Simulation summary

When MnBaH2Cl8 in C2/m is calculated with r²SCAN+U+rVV10, the energy offset ΔE to the next same-spin valence band is 0.16 eV. When Ni substituting for Lu in Y3LuO6 in C2 (site at 0 0 0, multiplicity 2, Wyckoff letter a) is calculated with HSE06 (remark: further charges may be stable), the transition level (3+/0) above E_v is 0.66 eV, the transition level (3+/0) below E_c is 4.93 eV, the acceptor level (0/-) above E_v is 1.29 eV, the acceptor level (0/-) below E_c is 4.30 eV, the double acceptor level (-/2-) above E_v is 4.39 eV and the double acceptor level (-/2-) below E_c is 1.20 eV. When MgSnSbBi in R3m is calculated with PBEsol, the V/N is 35.5 Å^3/atom. When InBa3Se4Br in I4/mcm is calculated with r²SCAN+rVV10 and r²SCAN, the Fröhlich coupling constant α for electrons is 2.52, the conduction-band polaron binding energy is 44 meV, the polaron effective mass m*_p (electron) is 0.74 m₀, the α_h is 2.98, the polaronic binding energy of a hole is 53 meV and the hole effective mass including the polaron correction is 1.3 m₀. When interstitial H in Y2ZnS4 in Pnma (in the growth that favours it most) is calculated with r²SCAN with HSE06 band edges (remark: further charges may be stable), the defect formation energy with E_F halfway between the VBM and CBM is 1.39 eV. When Mo2N(101) [I4_1/amd] deposited on ScAlN2(100) [Pmc2_1] [wurtzite (11-20)] is calculated with r²SCAN+rVV10 with HSE06 band edges (remark: this method failed a lab check: a barrier's change between two metals on one substrate), the n-type barrier height is 1.73 eV and the p-type barrier height is 2.48 eV. When AlInRh2Fe2Ti2 in P-4m2 is calculated with r2SCAN, the average QTAIM charge of Ti is 1.38 e, the average QTAIM charge of Fe is -0.41 e, the average QTAIM charge of Rh is -1.82 e, the average QTAIM charge of In is 0.05 e and the average QTAIM charge of Al is 1.63 e. When Al3Ag4 in P-1 is calculated with r2SCAN, the formation energy per atom is -0.02 eV/atom.